[DFT (LDA)] trigonal CrBr2 (chromium(II) bromide) (#164) (remark: another spin order may be lower): magnetic moment = 4.00 μB/formula unit
[r²SCAN+rVV10] monoclinic Li2SrUTe4 (#10): magnetic moment = 0.00 μB/formula unit
[PBEsol+SOC] ZnV2O4 (Fd-3m) (remark: not the ground state): magnetic moment = 3.89 μB/formula unit
[DFT-PBEsol] trigonal Cr3NbV2N6 (#156) (remark: doubtful; another spin order may be lower): magnetic moment = 5.61 μB/formula unit